DFT results

Ba₄Bi₃ (I4̄3d, #220) / r²SCAN+rVV10 / CIELAB lightness L*: 66 / redness (a*): 3 / color parameter b*: 4 / chroma C*: 5